Calculated properties

| compound | symmetry | method | remark | result |
|---|---|---|---|---|
| BiS2 | C2/m | HSE06 + SOC | - | undoped carriers of each sign (600 K) 4.3e+14 per cm³; undoped carriers of each sign (900 K) 6e+16 per cm³ |
| B2 IrSc | Pm-3m | r2SCAN + SOC | The undoped crystal's own electrons and holes change the coefficient by 10 μV/K or more up to 10²⁰ per cm³ at 300 K, up to 10²¹ at 600 K and up to 10²¹ at 900 K, and the second set's often at heavier doping and lower temperature too. Those values, of which some even have their sign reversed, hang on the overlap, and on giving electrons and holes the same relaxation time. HSE06 gives these bands no gap | undoped carriers of each sign (300 K) 5.8e+20 per cm³; undoped carriers of each sign (600 K) 6.6e+20 per cm³; undoped carriers of each sign (900 K) 8.2e+20 per cm³ |
| monoclinic NbS4 | C2/c | r2SCAN + SOC | The undoped crystal's own electrons and holes change the coefficient by 10 μV/K or more up to 10¹⁸ per cm³ at 900 K, and the second set's often at heavier doping and lower temperature too. Those values hang on the gap, and on giving electrons and holes the same relaxation time. r2SCAN usually makes a gap too narrow | undoped carriers of each sign (600 K) 6.2e+15 per cm³; undoped carriers of each sign (900 K) 4.4e+17 per cm³ |